Al₂Co₂IrPtTi₂ [P4̄m2] by r²SCAN -> Ti–Co nearest-neighbor distance 2.59 Å, Ti–Ir nearest-neighbor distance 2.59 Å, Co–Al nearest-neighbor distance 2.61 Å, Pt–Al nearest-neighbor distance 2.62 Å